Simulation summary

A tungsten substitutional on vanadium in wakefieldite (YVO4) (1/6 substitution) was studied in r²SCAN (remark: doubtful: two programs disagree under PBEsol), where its average bond length at the dopant site (4 nearest neighbors) equals 1.783 Å.